First-principles data

compound  symmetry  theory  result
TaNb12Bi3  Pmmm, no. 47  DFT (r2SCAN)  D(E_F) with spin-orbit interaction 0.56 per eV per atom
Pd2Pt3Ge2  C2/m, no. 12  DFT (r2SCAN)  D(E_F) with spin-orbit interaction 0.37 per eV per atom
TaNbB3  Cmcm, no. 63  DFT (r2SCAN)  D(E_F) with spin-orbit interaction 0.26 per eV per atom; atomization energy per atom with SOC 7.31 eV/atom
Sc2Ir6B  Fm-3m, no. 225  DFT (r2SCAN)  D(E_F) with spin-orbit interaction 0.44 per eV per atom; atomization energy per atom with SOC 6.64 eV/atom
Pt2O2F3  C2/c  DFT (r2SCAN)  D(E_F) with spin-orbit interaction 0.22 per eV per atom; atomization energy per atom with SOC 3.70 eV/atom
Mg2Ag9Sn  P4/mmm, no. 123  DFT (r2SCAN)  D(E_F) with spin-orbit interaction 0.24 per eV per atom
Ta6InSb  Pm-3, no. 200  DFT (r2SCAN)  D(E_F) with spin-orbit interaction 1.25 per eV per atom
La6Bi2SbTe3  C2/m, no. 12  r2SCAN+rVV10  D(E_F) with spin-orbit interaction 0.45 per eV per atom
Y4InCBi  Cmcm, no. 63  DFT (r2SCAN)  D(E_F) with spin-orbit interaction 0.11 per eV per atom
shandite-type Pd3Pb2Se2  -  DFT (r2SCAN)  D(E_F) with spin-orbit interaction 0.42 per eV per atom
HfGeTe  P4/nmm  r2SCAN+rVV10  D(E_F) with spin-orbit interaction 0.12 per eV per atom
Co2Ni7Pt2  C2/m, no. 12  DFT (r2SCAN)  D(E_F) with spin-orbit interaction 1.07 per eV per atom; atomization energy per atom with SOC 4.72 eV/atom
CoPdTe4  P2/m, no. 10  r2SCAN+rVV10  D(E_F) with spin-orbit interaction 0.33 per eV per atom
Na2Os2O7  Imma  DFT (r2SCAN)  D(E_F) with spin-orbit interaction 0.18 per eV per atom; atomization energy per atom with SOC 4.83 eV/atom
Ba2Pt2In3  C2/m, no. 12  DFT (r2SCAN)  D(E_F) with spin-orbit interaction 0.54 per eV per atom
Ir2Si3  P6_3/mmc, no. 194  DFT (r2SCAN)  D(E_F) with spin-orbit interaction 0.30 per eV per atom; atomization energy per atom with SOC 5.91 eV/atom
CePdHg  P-62m, no. 189  DFT (r2SCAN)  D(E_F) with spin-orbit interaction 0.91 per eV per atom
Zr2AuGa2  C2/m, no. 12  DFT (r2SCAN)  D(E_F) with spin-orbit interaction 0.36 per eV per atom
Ni5Pt7  P-1, no. 2  DFT (r2SCAN)  D(E_F) with spin-orbit interaction 1.00 per eV per atom; atomization energy per atom with SOC 4.98 eV/atom
NiIr7  Fm-3m, no. 225  DFT (r2SCAN)  D(E_F) with spin-orbit interaction 0.78 per eV per atom; atomization energy per atom with SOC 6.16 eV/atom
HfMo3Fe8  P3m1  DFT (r2SCAN)  D(E_F) with spin-orbit interaction 0.65 per eV per atom
Mg2AlSn  P21/m  DFT (r2SCAN)  D(E_F) with spin-orbit interaction 0.23 per eV per atom
CaPd2SbH  Cmcm, no. 63  DFT (r2SCAN)  D(E_F) with spin-orbit interaction 0.28 per eV per atom
CsCu2PuCl8  P-3m1, no. 164  r2SCAN+rVV10  D(E_F) with spin-orbit interaction 0.87 per eV per atom